Calculated properties

tetragonal YPtSi3 (I4mm) by r2SCAN → interband part of Im ε(ω) at a photon energy of 3 eV 19, interband part of Im ε(ω) at a photon energy of 5 eV 8.2